Calculated properties

- CsCl-type ScIr: revPBE+D3 unit cell volume (Z = 1) 31.98 Å³, volume per atom 15.99 Å³
- Ba3Sr3Zn2CdGa3 in Imm2: PET-OMAD-S (machine-learned potential) unit cell volume 736.3 Å³, number of formula units Z 2
- ZnCo(SeO3)2 in C2: r2SCAN+U unit cell volume (40 atoms) 661.2 Å³, volume per atom 16.53 Å³
- KIn2Ga in F-43m: rVV10 unit cell volume 443.8 Å³, number of formula units Z 4
- MoGe2 in Pnma: PET-MAD-S 1.6 (machine-learned potential) unit cell volume 187.1 Å³, number of atoms in the cell 12
- ScRhAs in P-62m: r2SCAN meta-GGA unit cell volume (9 atoms) 147.0 Å³, volume per atom 16.33 Å³
- KGeAs in P63mc: PET-OMAD-S (machine-learned potential) unit cell volume (Z = 2) 160.5 Å³
- CoAl2O4 in P3m1: r2SCAN+U unit cell volume (42 atoms) 399.4 Å³
- Na5Cu3Ti4O12 in C2/m: r2SCAN meta-GGA unit cell volume 544.8 Å³, number of atoms in the cell 48
- Sn4PbS3Te2 in R3m: PET-OMat-S (machine-learned potential) unit cell volume (hexagonal axes) 850.5 Å³, number of atoms in the cell 30
- Cu2AgAlS4 in I-42m: r2SCAN meta-GGA unit cell volume 306.3 Å³, number of atoms in the cell 16
- Ru2NiAl2 in I4mm: AM05 unit cell volume 126.6 Å³, number of formula units Z 2